Calculations on Ba2BiTaO6 (C2/m) with HSE06 yield a lattice constant a of 10.44 Å, a lattice constant b of 6.037 Å, a lattice constant c of 6.094 Å, a density of 8.055 g/cm³, a mean distance to the nearest neighbour of 2.167 Å and a β of the conventional cell of 125.3 °.